1. Ag6 Mg5 Pd1 [Immm, orthorhombic]: r2SCAN 4d-projected electron count per Pd site in the occupied bands 9.6, DOS-weighted average of E − EF over occupied Pd 4d states -2.52 eV, 4d-projected electron count per Ag site in the occupied bands 9.9, DOS-weighted average of E − EF over occupied Ag 4d states -5.30 eV
2. Mg1 Ni1 O9 Ti3 Zn1 [P3, trigonal]: r2SCAN+U 2p-projected electron count per O site in the occupied bands 5.1, mean energy of the filled oxygen 2p states measured from the valence band edge -2.47 eV